Calculated properties

Within DFT-PBEsol, tetragonal Ta2Rh3 in I4/mmm, #139 is found to have a ΔE_f of -0.45 eV/atom.

Within MACE-MPA-0 (machine-learned potential), trigonal Rb2Sn2PSb in P3m1, #156 is found to have a volume per atom of 34.8 Å³ per atom.

Within r2SCAN+D3(BJ), a sheet of monoclinic Hf3ZrTiSe10 in Cm, #8 (1 ML) is found to have a surface electron affinity of 5.33 eV.

The (001) surface of LaCoBe in P4/nmm (no spin) was studied in DFT-r2SCAN, where its WF equals 2.42 eV.

tetragonal SrCaWMoO8 in I-4, #82 was studied in DFT-HSE06, where its calculated electronic band gap equals 5.40 eV.

Within r2SCAN+rVV10, the TiSi2(010) [Cmcm]/BaPd(010) interface is found to have a shortest distance across the interface of 2.40 Å.

monoclinic Fe2IrCl8 in Cm, #8 was studied in r2SCAN+U+rVV10, where its effective hole mass parallel to b equals 23 m_e and its hole mass parallel to the c-axis equals 24 m_e.

trigonal Sn5Si2C in P3m1, #156 was studied in DFT-r2SCAN, where its density of states within about 0.2 eV of the Fermi energy equals 0.178 states/eV per atom.

Within SG4, tetragonal Ca2LuAu7P3 in I-4m2, #119 is found to have a density of states within about 0.4 eV of the Fermi energy of 0.365 states/eV per atom.

rhombohedral ordered InAs0.4Sb0.6 in R3m, #160 ((11-20) plane strained biaxially by -0.75%) was studied in PET-OMAD-S (machine-learned potential), where its frequency of the lowest Γ-point optical mode (negative values denote imaginary frequencies) equals 25.74 1/cm.

Within r2SCAN+rVV10 shifted to the HSE06 gap, orthorhombic C3H10N2TeZn in Pbcm, #57 is found to have a long-wavelength refractive index of 1.88, a high-frequency dielectric constant of 3.54, a refractive index at a wavelength of 589 nm of 1.94, a long-wavelength Δn of 0.114, an optical birefringence at 589 nm of 0.130 and an Abbe number V_d of 21.

Within DFT-r2SCAN, monoclinic La5Si2 in C2/c, #15 is found to have a net magnetization of 0.25 μ_B/atom.

monoclinic Ba2Sr2SeSTe2 in Pm, #6 (superlattice, 2/2 stacking) was studied in MS1, where its directionally averaged hole effective mass (harmonic mean) equals 0.517 m_e.

K2AlF5 in P4/mmm was studied in DFT-r2SCAN, where its minimum Al–F interatomic distance equals 1.79 Å and its minimum K–F interatomic distance equals 2.80 Å.

Within r2SCAN+rVV10, RbPtUSe3 in Cmcm is found to have a volume per atom of 26.7 Å³ per atom.

Within DFT-r2SCAN, cubic W2Ni21B6 in Fm-3m, #225 is found to have an unscreened plasma frequency of 2.19 eV, an rms band velocity at the Fermi level of 1.87 ×10⁵ m/s and a resistivity–mean free path product (ρλ) of 21.0 ×10⁻¹⁶ Ω m².